Simulation summary

| Crystal | Symmetry | Case | Method | Surface formation energy [J/m2] |
|---|---|---|---|---|
| O₄PbSr₃ | #221 | (100) facet | r²SCAN | 0.49 |